Calculated properties

GGA-PBEsol predicts that Ti8Ru3Pd [P4/mmm] has a cell volume of 179.4 Å³ and a number of atoms in the cell of 12. r2SCAN+rVV10 predicts that rhombohedral Na6Sb7S13 [#148] has a cell volume (hexagonal axes) of 1791 Å³ and a number of formula units Z of 3. r2SCAN+U+rVV10 gives tetragonal AlTiS3 [#141] a cell volume (Z = 16) of 1560 Å³ and a volume per atom of 19.50 Å³. r2SCAN+rVV10 gives tetragonal Tl2IBr [#123] a cell volume of 157.1 Å³, a number of formula units Z of 1 and a volume per atom of 39.28 Å³. PET-MAD-S 1.6 (machine-learned potential) gives tetragonal ScInN2 [#123] a cell volume of 47.93 Å³ and a number of formula units Z of 1. PET-OMAD-S (machine-learned potential) predicts that cubic ordered HgTe0.25S0.75 [#215] has a cell volume of 220.3 Å³, a number of atoms in the cell of 8 and a volume per atom of 27.53 Å³. TM gives tetragonal LaAgMg3In2 [#115] a cell volume of 170.7 Å³ and a number of formula units Z of 1. r2SCAN+rVV10 predicts that orthorhombic RhTe3 [#58] has a cell volume of 412.2 Å³, a number of formula units Z of 4 and a volume per atom of 25.76 Å³. r²SCAN predicts that trigonal Rb2Hf6Ti9C12O6 [#162] has a cell volume of 433.7 Å³ and a number of formula units Z of 1. r²SCAN gives orthorhombic La2MgO4 [#64] a cell volume (28 atoms) of 384.7 Å³. r²SCAN predicts that orthorhombic LiSrGe2 [#62] has a cell volume of 370.4 Å³ and a number of formula units Z of 4. GGA-PBEsol gives cubic TiRu2Si [#225] a cell volume of 209.2 Å³ and a number of atoms in the cell of 16. GGA-PBE gives trigonal Sn3S2Se [#164] a cell volume of 155.5 Å³, a number of formula units Z of 1 and a volume per atom of 25.91 Å³. EAM (force field) gives Cu3Al [Pmmm] (remark: doubtful: it relaxed to a cell whose proportions differ from the given one's by over 8%) a cell volume of 49.07 Å³, a number of atoms in the cell of 4 and a volume per atom of 12.27 Å³. r²SCAN predicts that tetragonal AcRhPN [#129] has a cell volume (Z = 2) of 134.6 Å³ and a volume per atom of 16.82 Å³. r²SCAN predicts that tetragonal RbAgC2 [#123] has a cell volume of 107.1 Å³, a number of formula units Z of 1 and a volume per atom of 26.76 Å³.